Pb3O2I2 (space group Pnma); r2SCAN+rVV10; bulk modulus 25 GPa